ZnBaF5 (No. 15) / HSE / volume of the unit cell (Z = 4): 502.5 Å³ / volume per atom: 17.95 Å³
ferroelectric LiTaO3 (R3c) / r²SCAN / volume of the unit cell (hexagonal axes, Z = 6): 315.3 Å³ / volume per atom: 10.51 Å³
CuClF (Pmmn) / r2SCAN+rVV10 / volume of the unit cell: 103.9 Å³ / number of formula units Z: 2
Sc3Au2Zn (P4/mmm) / DFT-LDA / volume of the unit cell (Z = 1): 106.1 Å³ / volume per atom: 17.68 Å³
InCdLiO3 (No. 44) / r²SCAN / volume of the unit cell (Z = 2): 141.4 Å³
Pt2SSe (No. 115) / r²SCAN / volume of the unit cell: 80.49 Å³ / number of formula units Z: 1
WNb4Se10 (No. 160) / r2SCAN+rVV10 / volume of the unit cell (hexagonal axes): 993.1 Å³ / number of formula units Z: 3
Ru2Si3 (Pbcn) / GGA-PBEsol / volume of the unit cell: 544.0 Å³ / number of formula units Z: 8